Calculated properties

- cobalt tantalum sulfide CoTaS4 [Pmn21, no. 31]: r2SCAN+rVV10 mean Bader basin volume (Co) 9.1 Å³, mean Bader basin volume (Ta) 11.6 Å³, mean Bader basin volume (S) 22.4 Å³
- terbium titanium silicide TbTiSi [P4/nmm, no. 129]: r2SCAN shear modulus 59 GPa, Young's modulus 146 GPa
- Fr2AgAs [Cmcm]: r2SCAN+rVV10 energy above hull 0.0 meV/atom, density 6.96 g/cm³, formation energy with spin-orbit coupling -0.438 eV/atom
- BiCaFS2 [P4/nmm, no. 129]: r2SCAN+rVV10 electrons per atom (filled shells, Bi 6s) 1.9, band centre from the valence band top (filled shells, Bi 6s) -10.33 eV, electrons per atom (filled shells, Bi 6p) 1.9, band centre from the valence band top (filled shells, Bi 6p) -3.60 eV, electrons per atom (filled shells, S 3p) 4.8, band centre from the valence band top (filled shells, S 3p) -2.20 eV
- AlPSeZn [R3m, no. 160], electrons in the conduction band: r2SCAN with spin–orbit coupling Seebeck coefficient at 300 K (doping 1e+18 per cm³) -472 μV/K, Seebeck coefficient at 300 K (doping 1e+19 per cm³) -278 μV/K, Seebeck coefficient at 300 K (doping 1e+20 per cm³) -111 μV/K, Seebeck coefficient at 300 K (doping 1e+21 per cm³) -35 μV/K
- Mg2Zn5Ga3 [Ibam]: r2SCAN plasma frequency 6.61 eV, rms Fermi velocity 10.9 ×10⁵ m/s, resistivity times mean free path 12.9 ×10⁻¹⁶ Ω m², lowest plasma frequency 4.57 eV, highest plasma frequency 7.67 eV, resistivity times mean free path along best axis 9.87 ×10⁻¹⁶ Ω m²
- CuZn4 [I4/m]: r2SCAN plasma frequency 9.08 eV, rms Fermi velocity 12.8 ×10⁵ m/s, resistivity times mean free path 8.27 ×10⁻¹⁶ Ω m², lowest plasma frequency 9.02 eV, highest plasma frequency 9.11 eV, resistivity times mean free path along best axis 8.23 ×10⁻¹⁶ Ω m²
- AlB2O6Y [P212121, no. 19]: r2SCAN+U volume 9.0 Å³/atom